{"compound": "Ga2Zr2Fe", "space_group": "P4/mbm", "method": "MS-PBEl", "unit cell volume (10 atoms) [Å³]": 175.4}
{"compound": "Zn3CdMgSe5", "space_group": "R3m", "method": "PBEsol", "unit cell volume (hexagonal axes) [Å³]": 726.2, "number of atoms in the cell": 30, "volume per atom [Å³]": 24.21}
{"compound": "fluorite-type SnO2", "method": "LAK", "unit cell volume [Å³]": 131.5, "number of formula units Z": 4}
{"compound": "AuMg2BaGe", "space_group": "I4mm", "method": "r2SCAN", "unit cell volume [Å³]": 248.9, "number of formula units Z": 2}
{"compound": "Ge3Si3AsN7", "space_group": "P31c", "method": "HSE06", "unit cell volume (Z = 2) [Å³]": 332.9, "volume per atom [Å³]": 11.89}
{"compound": "Al3Cu", "space_group": "P4/mmm", "method": "r2SCAN", "unit cell volume [Å³]": 58.21, "number of formula units Z": 1}
{"compound": "BiSO", "space_group": "I4/mmm", "method": "BEEF-vdW", "unit cell volume (12 atoms) [Å³]": 236.5}
{"compound": "BeFe3Ta2", "space_group": "R-3m", "method": "r2SCAN", "unit cell volume (hexagonal axes) [Å³]": 227.9, "number of formula units Z": 3}
{"compound": "Cd5S3Se2", "space_group": "R3m", "method": "PBE", "unit cell volume (hexagonal axes, 30 atoms) [Å³]": 826.3}
{"compound": "AlMoYC", "space_group": "C2/c", "method": "r2SCAN", "unit cell volume [Å³]": 517.1, "number of atoms in the cell": 32}
{"compound": "RuV3Hf2", "space_group": "P63/mmc", "method": "PBE", "unit cell volume [Å³]": 195.8, "number of atoms in the cell": 12}
{"compound": "AlBN2", "space_group": "P-4m2", "method": "PBEsol", "unit cell volume (8 atoms) [Å³]": 64.20}
{"compound": "NaSiH3", "space_group": "Cm", "method": "r2SCAN", "unit cell volume (Z = 4) [Å³]": 291.0}
{"compound": "Na3SiO3(NH2)", "space_group": "P-1", "method": "r2SCAN", "unit cell volume [Å³]": 214.0, "number of atoms in the cell": 20, "volume per atom [Å³]": 10.70}
{"compound": "GaIn4P4Sb", "space_group": "R3m", "method": "r2SCAN+D3(BJ)", "unit cell volume (hexagonal axes, 30 atoms) [Å³]": 780.1}
{"compound": "Mg4ZnGa", "space_group": "P4/mmm", "method": "r2SCAN", "unit cell volume [Å³]": 117.7, "number of formula units Z": 1, "volume per atom [Å³]": 19.62}
{"compound": "GaInSe2", "space_group": "P4/mmm", "method": "PBEsol", "unit cell volume [Å³]": 89.70, "number of atoms in the cell": 4}
{"compound": "Rb4H4TeSSe2", "space_group": "Cm", "method": "HSE12s", "unit cell volume [Å³]": 739.3, "number of formula units Z": 2, "volume per atom [Å³]": 30.81}
{"compound": "ZrHfN2", "space_group": "C2/m", "method": "PBE", "unit cell volume [Å³]": 190.4, "number of formula units Z": 4}
{"compound": "AuAgNa2Se2", "space_group": "P-6m2", "method": "HSE06", "unit cell volume (Z = 1) [Å³]": 138.8}
{"compound": "Ti2TaCu3", "space_group": "Cmmm", "method": "PBEsol", "unit cell volume (12 atoms) [Å³]": 166.5}
{"compound": "PbCaTe2", "space_group": "R-3m", "method": "r2SCAN+rVV10", "unit cell volume (hexagonal axes, 12 atoms) [Å³]": 400.2}
{"compound": "ReTa4", "space_group": "I4/m", "method": "r2SCAN", "unit cell volume (Z = 2) [Å³]": 172.6}
{"compound": "Cd3MgSe4", "space_group": "P-43m", "method": "PBEsol", "unit cell volume [Å³]": 221.5, "number of formula units Z": 1}